{"compound": "ordered BaSn0.5Ge0.5", "space_group": "Amm2, #38", "system": "(001)-plane biaxial strain: +0.75%", "method": "HSE06", "electronic DOS in a window of about ±0.2 eV centered on the Fermi energy [states/eV per atom]": 0.262, "average electron speed at the Fermi level [10⁵ m/s]": 3.125, "strain energy Es [meV per atom]": 0.791, "average in-plane stress (tensile positive) [GPa]": 0.424}
{"compound": "Ag3Cu5", "space_group": "P2/m, #10", "system": "(001)-plane biaxial strain: +3%", "method": "HSE06", "remark": "doubtful: the k-mesh, or the interpolation on it, may be too coarse", "electronic DOS in a window of about ±0.2 eV centered on the Fermi energy [states/eV per atom]": 0.222}
{"compound": "Mo5PtAl2", "space_group": "P-4m2", "system": "on the lattice of Mo5CuAl2", "method": "HISS", "electronic DOS in a window of about ±0.2 eV centered on the Fermi energy [states/eV per atom]": 0.514}
{"compound": "L12 Ni3Fe", "space_group": "Pm-3m", "system": "+3% biaxial strain in the (111) plane", "method": "rMS-RPBEl", "electronic DOS in a window of about ±0.2 eV centered on the Fermi energy [states/eV per atom]": 0.652, "average electron speed at the Fermi level [10⁵ m/s]": 3.530, "spin polarization near the Fermi level [%]": -56.49, "highest spin magnetic moment among all atomic sites [μ_B]": 3.110, "strain energy Es [meV per atom]": 23.95, "average in-plane stress (tensile positive) [GPa]": 11.14, "measured": "unstrained Ni3Fe (Cu3Au type (L1_2), Pm-3m): ordered moment = 2.97 μB (for Fe, 298 K, neutron diffraction and magnetization)"}
{"compound": "Ti2MnPt2CuIn2", "space_group": "P-4m2, #115", "method": "PBEsol+SOC", "electronic DOS in a window of about ±0.2 eV centered on the Fermi energy [states/eV per atom]": 0.788, "highest spin magnetic moment among all atomic sites [μ_B]": 2.318, "max. abs. orbital moment on a single atom [μ_B]": 0.028}
{"compound": "BaCaSb", "space_group": "P4/nmm, #129", "method": "WC", "remark": "doubtful: the average over energy may be far from the value at the Fermi level itself, and can even change the other way", "electronic DOS in a window of about ±0.2 eV centered on the Fermi energy [states/eV per atom]": 1.545}
{"compound": "Ta3MoN2", "space_group": "P3m1, #156", "system": "(0001)-plane biaxial strain: +1.5%", "method": "r2SCAN", "electronic DOS in a window of about ±0.2 eV centered on the Fermi energy [states/eV per atom]": 0.506, "strain energy Es [meV per atom]": 4.839, "average in-plane stress (tensile positive) [GPa]": 4.044}
{"compound": "ZrFeRhGa", "space_group": "F-43m, #216", "system": "(110) slab, film 4.3 angstroms in thickness", "method": "r2SCAN", "electronic DOS in a window of about ±0.2 eV centered on the Fermi energy [states/eV per atom]": 0.674, "spin polarization near the Fermi level [%]": -43.98, "highest spin magnetic moment among all atomic sites [μ_B]": 2.551}